Simulation summary

manganese scandium indium sulfide (MnScInS$_{4}$) in Imma / DFT-r2SCAN / C$_{V}$ at 50 K: 41.3 J/(mol K) / C$_{V}$ at 100 K: 95.2 J/(mol K) / C$_{V}$ at 200 K: 144.9 J/(mol K) / C$_{V}$ at 298 K: 159.6 J/(mol K) / C$_{V}$ at 600 K: 170.8 J/(mol K) / C$_{V}$ at 1000 K: 172.9 J/(mol K)
intermetallic Co$_{3}$Pd(111) surface in Pm$\bar{3}$m, 8.3-Å-thick slab / PBEsol+DMFT / electronic specific heat coefficient C$_{el}$/T: 152.96 mJ/(mol K²)
intermetallic FeCo$_{6}$Pt in C2/m / DFT-r2SCAN / ΔE$_{hull}$: 91 meV/atom / cohesive energy (E$_{coh}$): 4.86 eV per atom / total DOS at the Fermi energy: 0.81 per eV per atom / band-structure Sommerfeld coefficient γ$_{band}$: 15.20 mJ/(mol K²) / mass density: 10.79 g cm⁻³ / formation energy per atom including spin-orbit coupling: -0.021 eV per atom
LaNiPdSbAs in P4/nmm / DFT-r2SCAN / ΔE$_{hull}$: 0.0 meV/atom / cohesive energy (E$_{coh}$): 4.59 eV per atom / total DOS at the Fermi energy: 0.36 per eV per atom / band-structure Sommerfeld coefficient γ$_{band}$: 4.20 mJ/(mol K²) / mass density: 8.38 g cm⁻³ / formation energy per atom including spin-orbit coupling: -0.969 eV per atom